Computed values

amorphous silicon-carbon (74 at.% Si and 26 at.% C, 2.487 g/cc) by r2SCAN+rVV10 (remark: a learned potential made the glass; this method failed its lab check; its conductivities tend to be low) => Allen-Feldman thermal conductivity (100 K) 0.408 W/(m K), Allen-Feldman thermal conductivity (150 K) 0.584 W/(m K), Allen-Feldman thermal conductivity (200 K) 0.694 W/(m K), Allen-Feldman thermal conductivity (250 K) 0.762 W/(m K), Allen-Feldman thermal conductivity (400 K) 0.855 W/(m K), Allen-Feldman thermal conductivity (500 K) 0.881 W/(m K)